{"compound": "CdRbTbTe3", "space_group": "Cmcm, no. 63", "method": "r²SCAN+rVV10", "G [GPa]": 14, "modulus of elasticity in tension [GPa]": 34}
{"compound": "BaNb2Te4", "space_group": "Pbcm", "method": "HSE06", "computed min. direct gap [eV]": 0.94, "crystallographic density Dx [g/cm^3]": 6.46, "energy above the convex hull of competing phases [meV atom⁻¹]": 80}
{"compound": "L12 Pt3In", "space_group": "Pm-3m", "method": "r²SCAN", "remark": "without LO-TO splitting", "highest-frequency Γ mode without LO–TO splitting [cm^-1]": 182}
{"compound": "BaCuCm2O5", "space_group": "P4/mbm, no. 127", "method": "HSE06", "computed band gap [eV]": 3.37}
{"compound": "GaNbNi2", "space_group": "Immm, no. 71", "method": "r²SCAN", "D(E) averaged from about 0.4 eV below to about 0.4 eV above EF [states/eV per atom]": 0.625}
{"compound": "half-Heusler AlGeLi", "system": "Al-on-Ge antisite defect (Al_Ge)", "method": "r²SCAN with HSE06 band edges", "(0/-1) charge transition level above the VBM [eV]": 0.02, "(0/-1) charge transition level below the CBM [eV]": 0.40}
{"compound": "LaRuSi3", "space_group": "I4mm, no. 107", "method": "r²SCAN", "λ": 0.47, "proportion of the total e-ph coupling strength λ carried by the three lowest-lying branches [%]": 21, "superconducting critical temperature Tc [K]": 1.1, "anisotropic Tc [K]": 1.3, "superconducting transition temperature from the McMillan formula [K]": 1.3, "Tc (Allen-Dynes) [K]": 1.3}
{"compound": "Ba3Ga2As4", "space_group": "C2/m", "method": "r²SCAN+rVV10", "plasma energy ħω_p [eV]": 0.45, "r.m.s. Fermi speed [×10⁵ m/s]": 2.30, "product of resistivity and mean free path [×10⁻¹⁶ Ω m²]": 618, "minimum plasma frequency [eV]": 0.21, "largest principal value of ωp [eV]": 0.71, "figure of merit ρλ along the optimal transport axis [×10⁻¹⁶ Ω m²]": 271}
{"compound": "C12H15NO8S", "space_group": "P21", "method": "HSE06", "computed band gap [eV]": 6.49}
{"compound": "LaTc3O12", "space_group": "R3c", "method": "r²SCAN", "avg. Bader charge (La) [e]": 2.28, "avg. Bader charge (Tc) [e]": 2.60, "avg. Bader charge (O) [e]": -0.84}
{"compound": "ordered ScSe0.25S0.75", "space_group": "Cmmm, no. 65", "method": "r²SCAN", "G [GPa]": 56, "modulus of elasticity in tension [GPa]": 141}
{"compound": "CrRuV2", "space_group": "P4/mmm, no. 123", "method": "r²SCAN", "3d-projected electron count per V site in the occupied bands": 3.8, "occupied V 3d band center relative to the Fermi level [eV]": -2.26, "3d-projected electron count per Cr site in the occupied bands": 5.2, "occupied Cr 3d band center relative to the Fermi level [eV]": -2.03, "4d-projected electron count per Ru site in the occupied bands": 7.3, "occupied Ru 4d band center relative to the Fermi level [eV]": -3.52}
{"compound": "cesium tetraiodomercurate", "space_group": "P21/m, no. 11", "method": "r²SCAN+rVV10", "electron effective mass m* [m_0]": 0.56}
{"compound": "C3Mo2Zr2", "space_group": "C2/m, no. 12", "method": "r²SCAN", "elastic modulus c46 [GPa]": -15.9}
{"compound": "Au3CuLa2Sb4", "space_group": "P-4m2, no. 115", "method": "r²SCAN", "E_form [eV atom⁻¹]": -0.57}
{"compound": "3R-silver aluminate", "system": "1.5 GPa", "method": "PBEsol", "frequency of the lowest Γ-point optical mode (negative values denote imaginary frequencies) [cm^-1]": 99.22, "direction-averaged lattice contribution to the thermal conductivity at 300 K [W/m-K]": 47.83, "lattice thermal conductivity κ⊥ (normal to c) at 300 K [W/m-K]": 50.99, "lattice thermal conductivity κL along c at 300 K [W/m-K]": 41.51, "mean phonon thermal conductivity κph at 300 K, excluding phonon-isotope scattering [W/m-K]": 48.42}
{"compound": "Ca3NiAl3Si2", "space_group": "P-62m", "method": "r²SCAN", "V/N [A^3/atom]": 19.5}
{"compound": "AgGaTe3Zn", "space_group": "Cm, no. 8", "system": "Ga vacancy (V_Ga)", "method": "r²SCAN+rVV10 with HSE06 band edges", "remark": "further charges may be stable", "number of singly occupied orbitals in the -2 charge state": 1, "number of singly occupied orbitals in the -3 charge state": 0.00}
{"compound": "Nb3O24Sc11", "space_group": "P1, no. 1", "system": "Fe incorporated on the Sc sublattice (Fe_Sc), site at 0.53 0.28 0.18, multiplicity 1, Wyckoff letter a", "method": "r²SCAN with HSE06 band edges", "remark": "further charges may be stable", "number of singly occupied orbitals in the +2 charge state": 3, "number of singly occupied orbitals in the +1 charge state": 4, "number of singly occupied orbitals in the 0 charge state": 5, "number of singly occupied orbitals in the -1 charge state": 4, "number of singly occupied orbitals in the -2 charge state": 3}
{"compound": "AsCaRh6Sb3", "space_group": "P-6m2, no. 187", "method": "r²SCAN", "electric field gradient Vzz at Ca [×10²¹ V/m²]": -0.76, "EFG asymmetry (Ca)": 0.00, "magnitude of CQ(Ca) [MHz]": 0.750, "highest Ca NQR frequency [MHz]": 0.161, "electric field gradient Vzz at Sb [×10²¹ V/m²]": 11.4, "EFG asymmetry (Sb)": 0.99}
{"compound": "CuSCN", "space_group": "P63mc", "method": "r²SCAN", "S c-axis RMS displacement at 298 K [angstrom]": 0.100, "√⟨u_⊥c²⟩ of S at 298 K [angstrom]": 0.129}
{"compound": "Co2Ti2Zn", "space_group": "P4/mbm, no. 127", "method": "r²SCAN", "wavelength at the reflectance minimum [nm]": 460, "reflectance at the dip [%]": 54}
{"compound": "Ba2CeO6Sb", "space_group": "C2/m, no. 12", "method": "r²SCAN+U", "5p-projected electron count per Ba site in the occupied bands": 5.9, "barium 5p band centre (filled states only, valence band top at zero) [eV]": -13.77, "5d-projected electron count per Ce site in the occupied bands": 1.3, "cerium 5d band centre (filled states only, valence band top at zero) [eV]": -5.16, "4f-projected electron count per Ce site in the occupied bands": 1.3, "cerium 4f band centre (filled states only, valence band top at zero) [eV]": -0.55}
{"compound": "AgAlTi2", "space_group": "P4/mmm, no. 123", "method": "r²SCAN", "imaginary part of the dielectric constant due to interband transitions at 3 eV": 12, "imaginary part of the dielectric constant due to interband transitions at 5 eV": 6.2}
{"compound": "EuLu2S3", "space_group": "P-3m1, no. 164", "method": "r²SCAN", "nearest-neighbour Lu–S distance [angstrom]": 2.70, "nearest-neighbour Eu–S distance [angstrom]": 2.88}
{"compound": "BIrPd", "space_group": "Fdd2, no. 43", "method": "r²SCAN", "magnitude of CQ(B) [MHz]": 0.821, "highest B NQR frequency [MHz]": 0.474}
{"compound": "Pt3Bi2Se2", "space_group": "I213", "method": "r²SCAN", "imaginary part of the dielectric constant due to interband transitions at 0.5 eV": 48, "imaginary part of the dielectric constant due to interband transitions at 0.75 eV": 36, "imaginary part of the dielectric constant due to interband transitions at 1 eV": 38, "imaginary part of the dielectric constant due to interband transitions at 1.25 eV": 25, "imaginary part of the dielectric constant due to interband transitions at 1.5 eV": 23, "imaginary part of the dielectric constant due to interband transitions at 2 eV": 18}
{"compound": "Ga2O7Sb2Sr", "space_group": "R32, no. 155", "method": "r²SCAN shifted to the HSE06 gap", "ordinary-ray index of refraction at a wavelength of 589 nm": 1.94, "refractive index along the c axis at 589 nm": 1.83}
{"compound": "ScAgSSe", "space_group": "Cm", "system": "-3% biaxial strain in the (010) plane, other dimensions held", "method": "r²SCAN", "remark": "without LO-TO splitting", "highest-frequency Γ mode without LO–TO splitting [cm^-1]": 327}
{"compound": "K2(N3)I", "space_group": "P4/mbm", "method": "r²SCAN", "avg. Bader charge (K) [e]": 0.85, "avg. Bader charge (N) [e]": -0.29, "avg. Bader charge (I) [e]": -0.82}
{"compound": "Au3Hg(0001)", "space_group": "P-3m1, no. 164", "method": "r²SCAN", "work function Φ [eV]": 4.48}
{"compound": "AsBrHg3S4", "space_group": "P63mc, no. 186", "method": "r²SCAN shifted to the HSE06 gap", "computed onset–gap separation (E_onset − E_gap) [eV]": 0.25, "direct absorption onset at α = 10 μm⁻¹ [eV]": 3.00, "linear absorption coefficient (direct transitions, 589 nm) [per μm]": 0.00, "theoretical maximum power conversion efficiency of a 0.5 μm thick solar cell from direct absorption [%]": 9.2}